V3MnNi8 (Fmmm, No. 69) | r2SCAN | unit-cell volume: 534.7 Å³ | number of atoms in the cell: 48
PbTa2O6 (P-31m, No. 162) | r2SCAN | volume of the conventional unit cell: 130.8 Å³ | number of formula units Z: 1
Hf3InN4 (Pm-3m, No. 221) | HSE06 | unit cell volume: 95.36 Å³ | number of formula units Z: 1
InGa2AlAs4 (Pm, No. 6) | r2SCAN | unit cell volume: 193.3 Å³ | number of formula units Z: 1
CaPdO(AsO4) (P-1, No. 2) | r2SCAN | unit cell volume: 202.1 Å³ | number of atoms in the cell: 16 | volume per atom: 12.63 Å³
Hf4Mo3 (C2/m, No. 12) | PET-MAD-S 1.6 (machine-learned potential) | volume of the unit cell (Z = 2): 257.5 Å³
Hf6Rh3Au4Sn7 (R3) | r2SCAN | volume of the unit cell (hexagonal axes, Z = 3): 1351 Å³
W3Mo2 (C2/m, No. 12) | PBE | volume of the unit cell: 159.8 Å³ | number of formula units Z: 2
Ag3BrI2 (P-3m1, No. 164) | WC | cell volume V: 156.7 Å³ | number of formula units Z: 1 | volume per atom: 26.11 Å³
CaMgS2 (Cmcm, No. 63) | PET-OMAD-S+D3(BJ) (machine-learned potential) | unit cell volume: 334.4 Å³ | number of atoms in the cell: 16
AlB7N8 (P-6m2, No. 187) | PBE+D3(BJ) | unit cell volume (Z = 1): 155.1 Å³
Ge4SiC3 (P3m1, No. 156) | LDA | cell volume (Z = 1): 110.9 Å³
BaLaAu2Sn2 (P-3m1) | PBEsol | unit-cell volume (6 atoms): 165.7 Å³
Ge2BiSbTe5 (Cm) | PBE | unit cell volume: 595.0 Å³ | number of atoms in the cell: 18
TiNi2B4 (Immm, No. 71) | r2SCAN | cell volume V (14 atoms): 114.7 Å³
Nb12Ga3Sn (Pmmm, No. 47) | r2SCAN | unit cell volume: 281.1 Å³ | number of atoms in the cell: 16 | volume per atom: 17.57 Å³
Cd3HgTe4 (P-43m) | PET-OMAD-S (machine-learned potential) | unit cell volume: 274.8 Å³ | number of formula units Z: 1
HgNiC2O6 (R-3, No. 148) | PBE+U | unit cell volume (hexagonal axes, Z = 3): 330.0 Å³ | volume per atom: 11.00 Å³
Sc2GeSe4 (Fd-3m) | r2SCAN | unit cell volume (Z = 8): 1445 Å³ | volume per atom: 25.80 Å³
Lu2Zn17 (R-3m) | PBEsol | conventional cell volume (hexagonal axes, Z = 3): 850.5 Å³
ScAlN2 (R3m, No. 160) | PBEsol | unit cell volume (hexagonal axes, 12 atoms): 147.9 Å³ | volume per atom: 12.33 Å³
ZrTi3Si4 (Cm, No. 8) | r2SCAN | cell volume V: 248.9 Å³ | number of formula units Z: 2 | volume per atom: 15.55 Å³
YAu3Ge (P4mm, No. 99) | PET-MAD-S 1.6 (machine-learned potential) | unit cell volume (5 atoms): 100.9 Å³
half-Heusler VCoSn | PET-OMAD-S (machine-learned potential) | unit cell volume (Z = 4): 188.4 Å³ | volume per atom: 15.70 Å³
rock-salt CoO | vdW-DF-cx (remark: not the ground state) | volume of the unit cell (Z = 4): 72.12 Å³ | volume per atom: 9.014 Å³
InGaBi2 (R3m, No. 160) | PBE | unit cell volume (hexagonal axes): 442.5 Å³ | number of formula units Z: 3
Au5Zn4Al (P4/mmm, No. 123) | r2SCAN | unit cell volume (10 atoms): 156.9 Å³
Ba3RhSbO7 (I4mm, No. 107) | PBEsol | volume of the unit cell (Z = 2): 359.1 Å³ | volume per atom: 14.96 Å³
Si6GeCSn4 (C2, No. 5) | r2SCAN | unit-cell volume (24 atoms): 545.1 Å³
Ti2AgCu (P4mm) | PET-MAD-S 1.6 (machine-learned potential) | volume of the conventional unit cell (4 atoms): 62.36 Å³ | volume per atom: 15.59 Å³
Nb10Cr (C2/m) | r2SCAN | unit cell volume: 383.2 Å³ | number of atoms in the cell: 22
BiAl2O3F3 (P31m, No. 157) | r2SCAN+rVV10 | unit cell volume: 110.5 Å³ | number of atoms in the cell: 9 | volume per atom: 12.28 Å³